Simulation summary

| Compound | Space group | Case | Functional | Remark | Result |
|---|---|---|---|---|---|
| CuIn4SnS8 | R3m | at 300 K | r²SCAN | metallic, and in good metals electrons carry most of the heat; the lattice part leaves out scattering by electrons, so may be too high | κL 2.2 W/(m·K); κ_lat without phonon-isotope scattering 2.2 W/(m·K); lattice thermal conductivity of a polycrystal with 100 nm grains 1.4 W/(m·K); lattice thermal diffusivity αL 1.3 mm²/s; ρc_v 1.72 MJ/(m³ K); heat-capacity-weighted anharmonic linewidth-to-frequency ratio in percent 3.8 |
| S2TeY2 | P-3m1, trigonal | - | r²SCAN-L | - | computed smallest valence-to-conduction band gap at the same k-point 2.264 eV |
| interface between a-Hf0.6Y0.4O1.8 and SiGe3 | - | - | dielectric-dependent PBE0 | a learned potential made the glass; this method failed its lab check | computed band gap of the dielectric 6.224 eV |
| Ge(111) contacted by TaPt3 | - | - | r²SCAN | - | interfacial energy γ 0.78 J/m² |
| Ni4Sn10Yb5 | P4/mbm, tetragonal | - | r²SCAN | - | Yb-5d N(EF) per eV per Yb atom 0.39; Yb-4f N(EF) per eV per Yb atom 1.35; Ni-3d N(EF) per eV per Ni atom 0.41; Sn-5s N(EF) per eV per Sn atom 0.047; Sn-5p N(EF) per eV per Sn atom 0.29 |
| BeSeTe4Zn4 | Imm2, orthorhombic | +1.5% biaxial strain in the (001) plane | r²SCAN | - | computed smallest valence-to-conduction band gap at the same k-point 1.931 eV |
| amorphous GeAsSeS (atomic ratio Ge:As:Se:S = 8:28:59:5) | - | - | r²SCAN+rVV10 | a learned potential made the glass; this method failed its lab check; its conductivities tend to be low | κAF at 100 K 0.131 W/(m·K); κAF at 150 K 0.139 W/(m·K); κAF at 200 K 0.143 W/(m·K); κAF at 250 K 0.144 W/(m·K); κAF at 400 K 0.147 W/(m·K); κAF at 500 K 0.147 W/(m·K) |
| Al7Ba3Mg2 | R-3m, rhombohedral | - | r²SCAN | - | L* 84; color coordinate a* -1; colour coordinate b* 1; chroma C* 1 |